crystal & space group & case & method & ZPL energy for hole capture by the -1 charge state [eV] & relaxation energy for hole capture in charge state -1 [eV] & average phonon energy for hole capture in charge state -1 [meV] & Huang–Rhys factor S (lower bound, hole capture, q = -1) & classical activation barrier to radiationless hole capture at a centre of charge -1 [eV] & luminescence band maximum for radiative capture of a hole by the defect with charge -1 [eV] \\
\hline
Ba₆Te₃SeS₂ & C2/m & nitrogen atom occupying a tellurium lattice site (NTe), site 4g at 0 0.34 0 & r2SCAN+rVV10 with HSE06 band edges & 1.33 & 0.74 & 16 & 47.5 & 0.12 & 0.59 \\